Computed values

According to r2SCAN with HSE06 band edges, Br substituting for Se (Br$_\text{Se}$) in RuAsSe (space group P2$_1$) (2a position with (x, y, z) = (0.35, 0.88, 0.88)) (remark: further charges may be stable) has a N$_{unpaired}$ (q = +1) of 0.00 and a N$_{unpaired}$ (q = 0) of 1.
According to r2SCAN with HSE06 band edges, C substituting for O (C$_\text{O}$) in 2H-copper scandium oxide (remark: further charges may be stable) has a N$_{unpaired}$ (q = 0) of 2, a N$_{unpaired}$ (q = -1) of 1 and a N$_{unpaired}$ (q = -2) of 0.00.
According to r2SCAN with HSE06 band edges, a vacant Si site (Va$_\text{Si}$) in MgHgSi$_2$P$_4$ (space group I$\bar{4}$) (Wyckoff 2d, x = 0, y = 0.5, z = 0.75) (remark: further charges may be stable) has a N$_{unpaired}$ (q = +2) of 0.00, a N$_{unpaired}$ (q = 0) of 0.00, a N$_{unpaired}$ (q = -1) of 1, a N$_{unpaired}$ (q = -2) of 0.00 and a N$_{unpaired}$ (q = -4) of 0.00.
At the r2SCAN+rVV10 with HSE06 band edges level, Mg vacancy in Mg2TeSe (space group Cm) (site 2a at 0.23 0 0.74) shows a N$_{unpaired}$ (q = -1) of 1 and a N$_{unpaired}$ (q = -2) of 0.00.
According to r2SCAN with HSE06 band edges, a W self-interstitial (W$_\text{i}$) in Ba$_2$WO$_3$F$_4$ (space group Cc) (remark: further charges may be stable) has a N$_{unpaired}$ (q = +6) of 0.00, a N$_{unpaired}$ (q = +5) of 1, a N$_{unpaired}$ (q = +4) of 2, a N$_{unpaired}$ (q = +3) of 3 and a N$_{unpaired}$ (q = +1) of 1.
At the r2SCAN with HSE06 band edges level, Li on Zn's site in BaZn(CO3)F2 (space group P63/m) (remark: further charges may be stable) shows a N$_{unpaired}$ (q = 0) of 1 and a N$_{unpaired}$ (q = -1) of 0.00.
At the r2SCAN+rVV10 with HSE06 band edges level, a vacant Bi site (Va$_\text{Bi}$) in BiIn$_2$GaS$_6$ (space group P2$_1$/m) shows a N$_{unpaired}$ (q = +3) of 0.00, a N$_{unpaired}$ (q = +2) of 1, a N$_{unpaired}$ (q = +1) of 0.00, a N$_{unpaired}$ (q = -1) of 0.00 and a N$_{unpaired}$ (q = -3) of 0.00.
According to r2SCAN+rVV10 with HSE06 band edges, Sb substituting for Sn (Sb$_\text{Sn}$) in Ag$_2$SnTeSe$_2$ (space group Cmc2$_1$) has a N$_{unpaired}$ (q = +1) of 0.00, a N$_{unpaired}$ (q = 0) of 1 and a N$_{unpaired}$ (q = -1) of 0.00.
At the r2SCAN with HSE06 band edges level, a vacant Sn site (Va$_\text{Sn}$) in stannite-type copper cadmium tin selenide shows a N$_{unpaired}$ (q = +2) of 0.00 and a N$_{unpaired}$ (q = +1) of 1.
According to r2SCAN+rVV10 with HSE06 band edges, N on Se's site in TlLaGeSe4 (space group Pbca) (site 8c at 0.09 0.66 0.7) has a N$_{unpaired}$ (q = +1) of 0.00, a N$_{unpaired}$ (q = 0) of 1 and a N$_{unpaired}$ (q = -1) of 0.00.
According to r2SCAN with HSE06 band edges, Cl substituting for O (Cl$_\text{O}$) in ordered Hf$_{0.75}$Zr$_{0.25}$O$_2$ (space group P$\bar{1}$) (site multiplicity 2, Wyckoff letter i, coordinates 0.43, 0.35, 0.83) (remark: further charges may be stable) has a N$_{unpaired}$ (q = +1) of 0.00 and a N$_{unpaired}$ (q = 0) of 1.
According to r2SCAN+rVV10 with HSE06 band edges, antisite Ga on the Te sublattice (Ga$_\text{Te}$) in Sc$_3$GaTe$_6$ (space group Cmc2$_1$) (4a position with (x, y, z) = (0, 0.46, 0.8)) (remark: further charges may be stable) has a N$_{unpaired}$ (q = +3) of 0.00, a N$_{unpaired}$ (q = +1) of 0.00, a N$_{unpaired}$ (q = 0) of 1 and a N$_{unpaired}$ (q = -1) of 0.00.
At the r2SCAN+rVV10 with HSE06 band edges level, Ag substituting for Hg (Ag$_\text{Hg}$) in CsLiHgTe$_2$ (space group I$\bar{4}$m2) (remark: further charges may be stable) shows a N$_{unpaired}$ (q = 0) of 1 and a N$_{unpaired}$ (q = -1) of 0.00.
According to r2SCAN with HSE06 band edges, a vacant F site (Va$_\text{F}$) in Zr(PO$_4$)F (space group C2/c) (remark: further charges may be stable) has a N$_{unpaired}$ (q = +1) of 0.00, a N$_{unpaired}$ (q = 0) of 1 and a N$_{unpaired}$ (q = -1) of 0.00.
At the r2SCAN with HSE06 band edges level, F vacancy in KAsF6 (space group R-3m) shows a N$_{unpaired}$ (q = +1) of 0.00, a N$_{unpaired}$ (q = 0) of 1 and a N$_{unpaired}$ (q = -1) of 0.00.
According to r2SCAN+rVV10 with HSE06 band edges, N substituting for O (N$_\text{O}$) in anti-CdCl2-type cesium oxide (space group R$\bar{3}$m) has a N$_{unpaired}$ (q = +2) of 1 and a N$_{unpaired}$ (q = 0) of 1.